With r2SCAN+rVV10, we obtain for sulphuryl chloride (SO$_2$Cl$_2$) [Fdd2] a formation energy from the elements of -0.87 eV atom⁻¹.
With GGA-PBEsol, we obtain for Ti$_2$AgAl [P3m1] an avg. Fermi velocity v$_F$ of 2.626 10⁵ m/s, a Voigt–Reuss–Hill shear modulus of 57.77 GPa, a VRH-averaged elastic modulus E of 148.8 GPa, a C$_{11}$ of 190.2 GPa, a C$_{12}$ of 85.67 GPa and a C$_{13}$ of 64.87 GPa.
Calculations on wurtzite AlN [P63mc] (at 5 GPa) with PET-OMAD-S+D3(BJ) (machine-learned potential) yield a Tr(κ$_L$)/3 at 300 K of 378.2 W/mK, a 300 K lattice thermal conductivity (LTC) transverse to the c axis of 389.8 W/mK, a c-axis κ$_{lat}$ at 300 K of 355.0 W/mK and an isotropic average of the lattice thermal conductivity tensor at 300 K in the absence of isotopic disorder of 378.8 W/mK. Experiment gives AlN (P63mc) at ambient pressure a thermal conductivity of 170 W/(m K) (manufacturer's data) and a thermal conductivity of 180 W/(m K) (substrate ceramic). Experiment gives AlN (wurtzite, P63mc) at ambient pressure a thermal conductivity of 2.5 W/(cm K) (single crystal, 300 K).
Calculations on Ga2AlN3 [I-4m2] with GGA-PBEsol yield a C$_{13}$ of 152.6 GPa, a C$_{33}$ of 273.0 GPa, a C$_{44}$ of 158.6 GPa, an isotropic Poisson ratio (VRH) of 0.263, a hardness (Vickers, empirical estimate) of 16.50 GPa and a longitudinal wave velocity of the polycrystalline aggregate of 8.076 km/s.
With HSE, we obtain for dibarium ferrite (Ba$_2$Fe$_2$O$_5$) [I$\bar{4}$2m] a calculated band gap of 3.01 eV.
With r2SCAN+rVV10, we obtain for Li$_2$PdBr$_6$ [P$\bar{3}$1m] (remark: without LO-TO splitting) an ω$_{max}$(Γ) of 289 cm⁻¹.
With r2SCAN-D4, we obtain for ZIF-type Cd MOF with linker position 2 occupied by Cl and both 4 and 5 by N an elastic stiffness under uniform volumetric strain of 6.69 GPa and a volumetric mass density of 1.03 g/cm^3.
Calculations on K2PdI2Br4 [C2/m] with r2SCAN+rVV10 yield a volume per atom of 32.6 Å^3/atom.